Crystal, Symmetry, Case, Method, Remark, Result, experiment
GaLiPdBa, No. 160, -, r2SCAN meta-GGA, -, ΔEf -0.53 eV/atom, -
perovskite CrCaO3, -, "(010)-oriented surface, top layer CaO, then O, from the bulk band edges", r²SCAN+U, -, valence band maximum below the vacuum level 3.53 eV, -
MnCa2S3, No. 62, -, r2SCAN meta-GGA, -, shear modulus G 27.5 GPa; Young's modulus (Y) 70.9 GPa; Poisson coefficient 0.29; ρ 2.96 g/cm³; hydrostatic bulk modulus 55.1 GPa; A^U 0.41, -
AlInCo2Ir2Hf2, No. 115, -, MS0, -, magnetization M 0.25 μB/atom, -
C15H12N2O6, P-1, -, r²SCAN+rVV10, -, mean Bader charge on carbon atoms 0.37 e; mean Bader charge on hydrogen atoms 0.09 e; mean Bader charge on oxygen atoms -0.96 e; mean Bader charge on nitrogen atoms -0.45 e, -
"F-43m GaAs(110) on P-4m2 AlInP2(112) [zincblende (110)], fit 2", -, -, r²SCAN+rVV10 with dielectric-dependent hybrid r²SCAN band edges, not checked against measurements, VBO (film − the substrate) 0.71 eV; CBO (film − the substrate) -0.31 eV, "the interface of GaAs with In0.5Al0.5P: valence band offset 0.62 eV (GaAs's edge is the higher), conduction band offset 0.31 eV (In0.5Al0.5P's edge is the higher)"
Al2ScB28, No. 1, -, r2SCAN meta-GGA, -, 11 component of the elastic stiffness tensor in Voigt notation 421 GPa; 12 component of the elastic stiffness tensor in Voigt notation 63.8 GPa; 13 component of the elastic stiffness tensor in Voigt notation 69.1 GPa; 22 component of the elastic stiffness tensor in Voigt notation 455 GPa; 23 component of the elastic stiffness tensor in Voigt notation 80.7 GPa; 33 component of the elastic stiffness tensor in Voigt notation 453 GPa, -
SnRe3Ge2, No. 191, on the lattice of Mn3SnGe2, HSE12s, doubtful: it relaxed to a cell whose proportions differ from the given one's by over 8%, minimum optical phonon frequency ω_min at the Γ point (imaginary modes negative) -130.2 cm^-1, -
film of cubic PbS(111) on rhombohedral ZnGeO3(0001), -, -, r²SCAN+rVV10 with HSE06 band edges, -, VBO (film − the substrate) 2.90 eV, -
MnTiTe3, R-3, -, r²SCAN+rVV10, -, N(EF) 0.094 per eV per atom, -
L21 InPd2Mn, -, at 5 GPa, GGA-PBEsol, -, minimum optical phonon frequency ω_min at the Γ point (imaginary modes negative) 131.9 cm^-1, -
Cs8AuI3Br4, R-3m, -, r²SCAN+rVV10, -, distance between the nearest cesium and bromine atoms 3.61 Å; distance between the nearest cesium and gold atoms 3.70 Å; distance between the nearest cesium and iodine atoms 3.78 Å, -
AlPdTi2, No. 123, -, r2SCAN meta-GGA, -, N(EF) 0.57 per eV per atom, -
KAgN2O6, No. 14, -, r2SCAN meta-GGA, -, 11 component of the elastic stiffness tensor in Voigt notation 43.5 GPa; 12 component of the elastic stiffness tensor in Voigt notation 23.3 GPa; 13 component of the elastic stiffness tensor in Voigt notation 22.6 GPa; 22 component of the elastic stiffness tensor in Voigt notation 49.3 GPa; 23 component of the elastic stiffness tensor in Voigt notation 17.7 GPa; 33 component of the elastic stiffness tensor in Voigt notation 33.1 GPa, -
Ga2Rh2Ca, No. 129, -, r2SCAN meta-GGA, -, volume-normalised absorption cross-section of a small spherical particle in water over 400–700 nm 22 μm²/μm³; volume-normalised absorption cross-section of a small spherical particle in water over 700–1350 nm 5.0 μm²/μm³, -
Nb3CrAl2Ge2, P3m1, -, GGA-PBEsol, not the ground state, ΔEf -0.08 eV/atom, -
ordered Zr2.5Ti0.5Zn2, No. 123, -, r2SCAN meta-GGA, -, electric field gradient Vzz at Ti 3.15 ×10²¹ V/m²; η of the EFG at Ti 0.00; absolute value of eQV_zz/h at the titanium nucleus 18.8 MHz; highest ν_NQR(Ti) 4.04 MHz, -
Ir9CrV2, No. 123, -, r2SCAN meta-GGA, -, maximum ρλ over the transport axes 10.7 ×10⁻¹⁶ Ω m²; transport spin polarisation 3 %, -
TaFrB2O6, No. 31, -, r2SCAN meta-GGA, -, E above hull 0.0 meV atom⁻¹; ρ 5.86 g/cm³; energy of formation including the spin-orbit interaction -2.771 eV/atom, -
Pd2La3Si3, No. 63, -, r2SCAN meta-GGA, -, mean Bader charge on lanthanum atoms 1.54 e; mean Bader charge on palladium atoms -1.04 e; mean Bader charge on silicon atoms -0.84 e, -
PuTiF6, P-1, -, r²SCAN+U, -, magnitude of the Pu spin magnetic moment with spin-orbit coupling 4.24 μB; magnitude of the Ti spin magnetic moment with spin-orbit coupling 0.72 μB; net μ_spin (SOC) 5.86 μB per formula unit, -
orthorhombic GeSe(001)/tetragonal CuGaSe2(110), -, -, r²SCAN+rVV10, -, separation work 0.420 J/m²; shortest interatomic distance across the interface 2.42 Å; interfacial dipole energy -0.617 eV, -
Al2SSe2, No. 109, at 2 GPa, TM, -, volume 24.7 Å³/atom, -
B4P2AsSb, No. 25, -, GGA-PBEsol, -, B0 143 GPa, -
CuIr3Sr2Sb4, No. 115, -, r2SCAN meta-GGA, -, Sr-4d N(EF) per eV per Sr atom 0.34; Ir-5d N(EF) per eV per Ir atom 0.59; Cu-3d N(EF) per eV per Cu atom 0.14; Sb-5s N(EF) per eV per Sb atom 0.038; Sb-5p N(EF) per eV per Sb atom 0.37, -
HgCs2O2, No. 139, "(101)-oriented surface, top layer Cs, then O, from the bulk band edges", r²SCAN+rVV10, -, surface electron affinity 0.73 eV, -
HfMnF6, No. 12, -, r²SCAN with spin–orbit coupling, -, spin magnetisation 0.53 T, -
Al8Mn4Pr, No. 139, -, r2SCAN meta-GGA, -, highest spin magnetic moment μ_spin in any atom-centred sphere with 4f moments left out 2.89 μB; energy of the lowest competing magnetic order relative to the lowest altermagnetic order -56 meV per magnetic atom, -
trigonal LaSc3B4O12, -, -, r2SCAN meta-GGA, -, electron density-of-states effective mass 11 m_0; electron effective density of states (Nc) at 300 K 9.7e+20 cm⁻³; energy difference between the first and second conduction bands 0.01 eV; effective mass of holes 4.2 m_0; mh* (DOS) 6.4 m_0; VB effective density of states at 300 K 4.1e+20 cm⁻³, -
CeGa, Cmcm, -, r2SCAN meta-GGA, "metallic, and in good metals electrons carry most of the heat", bulk/shear modulus ratio 1.68; longitudinal wave velocity 3.53 km/s; transverse sound velocity 2.03 km/s; mean sound speed 2.26 km/s; Debye temperature TD 226 K; glass limit of κ_lat 0.48 W/m-K, -
VCrMg14O16, No. 47, -, r²SCAN+U, -, ⟨V_Bader⟩(Mg) 4.5 Å³; ⟨V_Bader⟩(Cr) 9.1 Å³; ⟨V_Bader⟩(V) 9.1 Å³; ⟨V_Bader⟩(O) 13.8 Å³, -
ZnPt3Ti2, No. 12, -, r2SCAN meta-GGA, -, magnetization M 0.00 μB/atom, -